Calculated properties

At the HSE06 hybrid DFT level, ZrGa2 [P6/mmm, no. 191] (+4.5% shear, axes [0001] and [11-20]) (remark: doubtful) shows a mean Fermi velocity of 5.523 10⁵ m/s.